Calculated properties

Mn4Co5Ga (P4/mmm, No. 123) / r2SCAN / surface energy of the lowest termination of the easiest face: 0.92 J/m² / work function of the lowest termination of the easiest face: 3.80 eV
Y5UN6 (C2/m) / PBEsol / surface energy of the lowest termination of the easiest face: 1.30 J/m² / work function of the lowest termination of the easiest face: 2.08 eV
BaY4Ga4 (Pmmn, No. 59) / r2SCAN+rVV10 / surface energy of the lowest termination of the easiest face: 0.36 J/m² / work function of the lowest termination of the easiest face: 2.44 eV